hybrid DFT (HSE06) run on CaAs2 (Pnma) (remark: doubtful: it includes the strain energy of another functional's geometry) finished: E_f = -0.8 eV/atom
r2SCAN+rVV10 run on manganese vanadium oxide Mn3V2O10 (C2/m, No. 12) finished: E_f = -2.2 eV/atom
r2SCAN with HSE06 band edges run on barium strontium oxide BaSr2O3 (Immm, No. 71), interstitial O, under the most favorable growth conditions for the defect (remark: further charges may be stable) finished: midgap formation energy = 1.09 eV
DFT (r2SCAN) run on Na4Mn3CrSe8 (R-3m) finished: dNN(Cr–Se) = 2.57 Å, dNN(Mn–Se) = 2.61 Å, dNN(Na–Se) = 2.96 Å
DFT (r2SCAN) run on lanthanum platinum aluminum germanide La2Pt3AlGe4 (P-4m2, No. 115) finished: average interband dielectric loss factor ε″ over the 800–2500 nm band = 25
DFT (r2SCAN) run on rhodium phosphide Rh3P2 (P-4m2, No. 115) finished: Fermi-level density of states = 0.44 per eV per atom
sX-LDA run on rubidium antimonide RbSb (P2_12_12_1, No. 19), (001) surface, film 19.1 angstroms in thickness finished: VBM depth below vacuum = 2.5 eV
DFT (r2SCAN) run on BiHg3ClI2 (Pm, No. 6) (remark: doubtful) finished: lowest zone-center optical phonon frequency (negative if imaginary) = -37.08 cm^-1
hybrid DFT (HSE06) run on strontium lead arsenide SrPb2As2 (R-3m, No. 166) finished: calculated bandgap = 0.1 eV
r2SCAN+rVV10 run on yttrium aluminum selenide YAl3Se6 (P2/m, No. 10) finished: theoretical density = 3.94 g cm⁻³, energy relative to competing phases = 184 meV per atom, cohesive energy = 4.29 eV/atom
DFT (r2SCAN) run on ZrAu3Zn2 (P-3m1) finished: bare plasma frequency ωpl = 4.04 eV, square root of the mean-square Fermi velocity = 5.22 ×10⁵ m/s, ρ0 × λ = 17.5 ×10⁻¹⁶ Ω m², lowest plasma frequency ωp = 3.53 eV, highest plasma frequency ωp in any direction = 4.27 eV, resistivity scaling figure of merit ρλ for the best axis = 16.0 ×10⁻¹⁶ Ω m²
DFT (r2SCAN) run on yttrium iridium indium silicide Y2Ir5InSi2 (P4/mbm, No. 127) finished: atomic volume = 17 Å³/atom
DFT (LDA) run on NpAs2 (P4/nmm), (100) surface, 3.9 Å film finished: D(E) averaged from about 0.2 eV below to about 0.2 eV above EF = 2.990 states/eV per atom, spin polarization near the Fermi level = 94.96 %, maximum local spin moment = 3.071 Bohr magnetons
r2SCAN+U run on MnP4O12 (Pbcn) finished: E_hull = 32 meV per atom, theoretical density = 2.72 g cm⁻³
hybrid DFT (HSE06) run on Mg2TiS4 (P-3m1) finished: calculated Eg (direct) = 2.466 eV, directionally averaged hole effective mass (harmonic mean) = 0.910 m0
DFT (r2SCAN) run on orthorhombic sodium perchlorate finished: one-dimensional rms displacement of Na atoms at 0 K = 0.074 Å, one-dimensional rms displacement of Cl atoms at 0 K = 0.050 Å, one-dimensional rms displacement of O atoms at 0 K = 0.076 Å
r2SCAN+rVV10 run on titanium vanadium telluride TiV2Te6 (C2/m, No. 12) finished: atomic volume = 26 Å³/atom
DFT (r2SCAN) run on KNOF2 (Pnma) finished: highest polar LO phonon frequency = 2065 cm^-1
hybrid DFT (HSE06) run on diamond cubic elemental silicon, defect pair of a substitutional N atom and an interstitial Ni atom (remark: the host may rearrange around N_Si–Ni_i(0)) finished: binding energy of the complex (positive = bound) for neutral defects = 0.45 eV
r2SCAN+rVV10 run on cobalt tin telluride CoSn3Te (P2_1, No. 4) finished: C44 = 40.9 GPa, C55 = 37.4 GPa, C66 = 31.9 GPa, C15 = 8.1 GPa, C35 = -3.3 GPa
PET-OMAD-S (machine-learned potential) run on calcium zinc silicide CaZn2Si2 (P6_3/mmc, No. 194) finished: atomic volume = 19 Å³/atom
hybrid DFT (HSE06) run on H6VO3F3 (R3m, No. 160) finished: calculated bandgap = 3.5 eV
DFT (r2SCAN) run on HgSb2 (P-3m1) finished: lattice parameter a = 4.265 Å, unit-cell parameter c = 5.668 Å, theoretical density = 8.261 g cm⁻³, mean nearest-neighbour distance = 3.026 Å, Sb–neighbour distance averaged over the 6 closest atoms = 3.067 Å
hybrid DFT (HSE06) run on monoclinic HfO2 (P21/c), Al on Hf's site next to N on O's site (remark: shallow levels aren't counted) finished: lowest charge at which the defect is stable = -2 e